## amorphous Si0.54P0.29Ba0.17O1.975
r²SCAN+rVV10 results
remark: a learned potential made the glass
vibrational entropy at 300 K: 2.01 k_B per atom
zero-point energy: 98.2 meV/atom

## quaternary Heusler MnFeCoSi
r²SCAN results
energy above hull: 160 meV/atom
cohesive energy: 4.54 eV/atom
states at Fermi level: 0.65 per eV per atom
unenhanced Sommerfeld coefficient: 6.16 mJ/(mol K²)
density: 7.30 g/cm³

## Na5CaBr7 [No. 63]
r²SCAN+rVV10 results
isochoric heat capacity (50 K): 147 J/(mol K)
isochoric heat capacity (100 K): 251 J/(mol K)
isochoric heat capacity (200 K): 303 J/(mol K)
isochoric heat capacity (298 K): 315 J/(mol K)
isochoric heat capacity (600 K): 321 J/(mol K)
isochoric heat capacity (1000 K): 324 J/(mol K)

## RhCo3 [Pm-3m], (311) surface, 4.3 Å film
PBEsol+DMFT results
electronic heat capacity coefficient γ: 92.20 mJ/(mol K²)

## zinc blende Si0.5Ge0.5 [No. 216], pressurized to 6 GPa
PET-OMAD-S (machine-learned potential) results
mean linear thermal expansion coefficient at 300 K: 1.625 10⁻⁶/K
mean Grüneisen parameter at 300 K: 0.285
heat capacity at constant pressure at 300 K: 21.15 J/(mol K)
entropy at 298.15 K: 25.50 J/(mol K)

## Ba3PtS2 [No. 71]
r²SCAN+rVV10 results
isochoric heat capacity (50 K): 75.6 J/(mol K)
isochoric heat capacity (100 K): 118.8 J/(mol K)
isochoric heat capacity (200 K): 140.4 J/(mol K)
isochoric heat capacity (298 K): 145.2 J/(mol K)
isochoric heat capacity (600 K): 148.8 J/(mol K)
isochoric heat capacity (1000 K): 149.4 J/(mol K)

## CaLaIrGe2 [C2/m]
r²SCAN results
energy above hull: 37 meV/atom
cohesive energy: 5.02 eV/atom
states at Fermi level: 0.52 per eV per atom
unenhanced Sommerfeld coefficient: 6.15 mJ/(mol K²)
density: 7.31 g/cm³
formation energy with spin-orbit coupling: -0.839 eV/atom

## CuNi2Mn3(PO4)6 [No. 1]
r²SCAN+U results
energy above hull: 54 meV/atom
states at Fermi level: 0.13 per eV per atom
unenhanced Sommerfeld coefficient: 10.8 mJ/(mol K²)
density: 3.68 g/cm³

## Y7Ni2Se2 [Imm2]
PBEsol+DMFT results
electronic heat capacity coefficient γ: 20.06 mJ/(mol K²)

## La3Pt2ZnIn3 [P-62m]
r²SCAN results
energy above hull: 0.0 meV/atom
cohesive energy: 4.47 eV/atom
states at Fermi level: 0.38 per eV per atom
unenhanced Sommerfeld coefficient: 8.10 mJ/(mol K²)
density: 9.28 g/cm³
formation energy with spin-orbit coupling: -0.925 eV/atom

## Co2PdPt2 [No. 12]
r²SCAN results
energy above hull: 51 meV/atom
cohesive energy: 5.05 eV/atom
states at Fermi level: 0.74 per eV per atom
unenhanced Sommerfeld coefficient: 8.70 mJ/(mol K²)
density: 14.8 g/cm³
formation energy with spin-orbit coupling: -0.064 eV/atom

## amorphous Zr0.5Bi0.4Ti0.1O1.8
r²SCAN+rVV10 results
remark: a learned potential made the glass
vibrational entropy at 300 K: 2.71 k_B per atom
zero-point energy: 61.2 meV/atom

## La2Ni9Ge [No. 65]
r²SCAN results
energy above hull: 0.0 meV/atom
cohesive energy: 4.80 eV/atom
states at Fermi level: 0.68 per eV per atom
unenhanced Sommerfeld coefficient: 19.3 mJ/(mol K²)
density: 8.55 g/cm³

## Rh5IrPt2 [No. 139]
r²SCAN results
energy above hull: 3 meV/atom
cohesive energy: 5.74 eV/atom
states at Fermi level: 1.18 per eV per atom
unenhanced Sommerfeld coefficient: 22.24 mJ/(mol K²)
density: 16.07 g/cm³
formation energy with spin-orbit coupling: -0.040 eV/atom

## SrGaSb [No. 62]
r²SCAN+rVV10 results
energy above hull: 55 meV/atom
cohesive energy: 3.38 eV/atom
states at Fermi level: 0.06 per eV per atom
unenhanced Sommerfeld coefficient: 0.39 mJ/(mol K²)
density: 5.12 g/cm³
formation energy with spin-orbit coupling: -0.794 eV/atom

## CaNbO2 [No. 166]
PBEsol+DMFT results
electronic heat capacity coefficient γ: 3.064 mJ/(mol K²)

## Mg3PdPt [No. 63]
r²SCAN results
energy above hull: 42 meV/atom
cohesive energy: 3.67 eV/atom
states at Fermi level: 0.31 per eV per atom
unenhanced Sommerfeld coefficient: 3.60 mJ/(mol K²)
density: 7.45 g/cm³
formation energy with spin-orbit coupling: -0.669 eV/atom

## Li3Pd2CuH9 [P-3m1], temperature: 10
self-consistent phonons (a learned potential corrected by r²SCAN, on DFT's structure as the potential relaxed it when warm) results
vibrational entropy at 10 K by SCPH in a potential corrected to r2SCAN: 0 J/(mol K)
temperature from which it is stable by SCPH in a potential corrected to r2SCAN: 0.0 K

## Co4Al4SiGe3 [I4mm]
PBEsol+DMFT results
electronic heat capacity coefficient γ: 22.68 mJ/(mol K²)

## MnAu3 [No. 123]
r²SCAN results
energy above hull: 25 meV/atom
cohesive energy: 3.59 eV/atom
states at Fermi level: 0.33 per eV per atom
unenhanced Sommerfeld coefficient: 3.12 mJ/(mol K²)
density: 15.67 g/cm³
formation energy with spin-orbit coupling: -0.218 eV/atom

## UPt [No. 63]
r²SCAN results
energy above hull: 0.0 meV/atom
cohesive energy: 6.42 eV/atom
states at Fermi level: 1.17 per eV per atom
unenhanced Sommerfeld coefficient: 5.52 mJ/(mol K²)
density: 15.7 g/cm³
formation energy with spin-orbit coupling: -0.844 eV/atom
lab value: UPt (phase not stated): Sommerfeld coefficient = 110 mJ/(mol K²) (polycrystal, fit below 10 K with spin-wave term, specific heat)

## Y2Ru5GeSi2 [No. 127]
r²SCAN results
energy above hull: 55 meV/atom
cohesive energy: 5.97 eV/atom
states at Fermi level: 0.31 per eV per atom
unenhanced Sommerfeld coefficient: 7.3 mJ/(mol K²)
density: 8.60 g/cm³

## Si53C [No. 216]
r²SCAN, harmonic results
zero-point energy by r2SCAN: 63.6 meV per atom
vibrational entropy at 298 K by r2SCAN: 1004 J/(mol K)

## MgCdS2 [I41/amd]
r²SCAN results
vibrational entropy (50 K): 11.6 J/(mol K)
vibrational entropy (100 K): 40.8 J/(mol K)
vibrational entropy (200 K): 92.0 J/(mol K)
vibrational entropy (298 K): 127.6 J/(mol K)
vibrational entropy (600 K): 194.8 J/(mol K)
vibrational entropy (1000 K): 245.2 J/(mol K)

## Ac4AgO7 [No. 12]
r²SCAN results
energy above hull: 7 meV/atom
cohesive energy: 6.14 eV/atom
states at Fermi level: 0.05 per eV per atom
unenhanced Sommerfeld coefficient: 1.4 mJ/(mol K²)
density: 9.01 g/cm³
formation energy with spin-orbit coupling: -3.067 eV/atom

## K2NiCl4 [P4/mmm]
PBEsol results
entropy at 298.15 K: 261.66 J/(mol K)

## U2NiSb4 [No. 115]
r²SCAN+rVV10 results
energy above hull: 0.0 meV/atom
cohesive energy: 4.59 eV/atom
states at Fermi level: 0.49 per eV per atom
unenhanced Sommerfeld coefficient: 8.12 mJ/(mol K²)
density: 9.84 g/cm³
formation energy with spin-orbit coupling: -0.575 eV/atom

## Ag3SnCl2F6 [C2/m]
r²SCAN results
vibrational entropy (50 K): 79 J/(mol K)
vibrational entropy (100 K): 175 J/(mol K)
vibrational entropy (200 K): 323 J/(mol K)
vibrational entropy (298 K): 425 J/(mol K)
vibrational entropy (600 K): 623 J/(mol K)
vibrational entropy (1000 K): 773 J/(mol K)

## Hf2V4AsP [C2/m], 2 + 2 superlattice
PBEsol+DMFT results
electronic heat capacity coefficient γ: 12.976 mJ/(mol K²)

## Y6Ge2PSe3 [No. 12]
r²SCAN results
energy above hull: 1 meV/atom
cohesive energy: 5.40 eV/atom
states at Fermi level: 0.18 per eV per atom
unenhanced Sommerfeld coefficient: 4.9 mJ/(mol K²)
density: 5.34 g/cm³

## SnVO2 [No. 63]
PET-OMat, harmonic, on a structure that the potential relaxed and DFT didn't results
ratio of the lowest phonon gap's upper edge to its lower (1 if there is no gap) by a learned potential: 1.02
zero-point energy by a learned potential: 48.4 meV per atom
vibrational entropy at 298 K by a learned potential: 107.2 J/(mol K)

## Y2ScGa2 [No. 127]
r²SCAN results
energy above hull: 10 meV/atom
cohesive energy: 4.24 eV/atom
states at Fermi level: 0.67 per eV per atom
unenhanced Sommerfeld coefficient: 7.85 mJ/(mol K²)
density: 5.05 g/cm³